Computed values

LiYVO₄ [Pnma, #62] by r²SCAN+U => net moment 0.00 μB/formula unit